Computed values

* rutile NiF2 (P4_2/mnm): r2SCAN+U volume of the conventional unit cell (6 atoms) 66.96 Å³, volume per atom 11.16 Å³
* GeSn3O8 (Cmmm): MACE-MPA-0 (machine-learned potential) unit cell volume 283.5 Å³, number of formula units Z 2
* RbLiAu2 (P4/mmm): PET-MAD-S 1.6 (machine-learned potential) cell volume V 92.47 Å³, number of atoms in the cell 4, volume per atom 23.12 Å³
* Li2Mo3N2S4 (Cm): r2SCAN+rVV10 cell volume (22 atoms) 308.4 Å³
* FeOF (Pnma): r2SCAN+U cell volume 144.4 Å³, number of formula units Z 4
* ZrPt8 (I4/mmm): r2SCAN unit cell volume (18 atoms) 283.0 Å³, volume per atom 15.72 Å³
* Ca2CdSeO6 (R-3): CHGNet 0.3.0+D3(BJ) (machine-learned potential) unit cell volume (hexagonal axes, 30 atoms) 366.8 Å³, volume per atom 12.22 Å³
* cubic Laves phase ZrCo2: PBE0 unit-cell volume (Z = 8) 366.5 Å³, volume per atom 15.27 Å³
* LiS8 (C2/m): LDA cell volume (18 atoms) 337.7 Å³
* Ca2Cu2Si (C2/c): r2SCAN volume of the conventional unit cell (Z = 4) 390.2 Å³, volume per atom 19.51 Å³
* Cr3MnGaSn (P4mm): PBE unit cell volume (Z = 1) 80.16 Å³
* CaCNSb (R3m): PBEsol unit cell volume (hexagonal axes, 12 atoms) 271.9 Å³, volume per atom 22.65 Å³
* Nb4Mo (R-3m): PBEsol volume of the unit cell (hexagonal axes, Z = 3) 254.8 Å³
* Pt7In (Fm-3m): HISS conventional cell volume 494.2 Å³, number of formula units Z 4
* NiAs-type PdSb: PBEsol unit cell volume 80.54 Å³, number of atoms in the cell 4
* LaPdInGa2 (Imm2): PET-OMat-S (machine-learned potential) cell volume 221.1 Å³, number of formula units Z 2, volume per atom 22.11 Å³
* perovskite SrBiO3: PET-OMAD-S (machine-learned potential) unit-cell volume 306.4 Å³, number of atoms in the cell 20
* Sr3V2O8 (R-3m): r2SCAN+rVV10 cell volume V (hexagonal axes, 39 atoms) 540.1 Å³
* Ba2SrAl2Si2 (Immm): r2SCAN unit-cell volume (Z = 2) 423.8 Å³
* Ti3O5 (C2/m): r2SCAN conventional cell volume (Z = 4) 346.2 Å³, volume per atom 10.82 Å³
* TaAg3 (I4/mmm): LDA volume of the conventional unit cell (8 atoms) 129.0 Å³
* RbMoO3F (P2_1): r2SCAN volume of the unit cell (Z = 2) 199.4 Å³
* Cs2InBr5 (P4/mmm): PBEsol unit cell volume 318.2 Å³, number of atoms in the cell 8
* C5H8O5Zn (P2_1/c): r2SCAN+rVV10 conventional cell volume (Z = 4) 664.2 Å³